Simulation summary

Calculations on La₂CuFeO₆ (R3̄) with r2SCAN+U yield a maximum on-site magnetic moment of 3.75 Bohr magnetons, a magnetization of 0.30 T and a min(E_non-FM) − EFM of 115 meV per magnetic atom. With r²SCAN, we obtain for RbFe₆Co₁₄Ga₁₀ (P4̄m2) (remark: the magnetic order is undecided) a maximum on-site magnetic moment of 2.98 Bohr magnetons, a magnetization of 0.95 T, an absolute value of the spin polarization at EF of 9 % and a min(E_non-FM) − EFM of 0.0 meV per magnetic atom. Calculations on Y4ZnGa3 (Imm2) with r²SCAN yield a maximum on-site magnetic moment of 0.12 Bohr magnetons, a magnetization of 0.06 T, an absolute value of the spin polarization at EF of 33 % and a min(E_non-FM) − EFM of 13 meV per magnetic atom. With r2SCAN+U+rVV10, we obtain for FeSnSe₂O₆ (P1̄) a maximum on-site magnetic moment of 3.92 Bohr magnetons and a min(E_non-FM) − EFM of -130 meV per magnetic atom.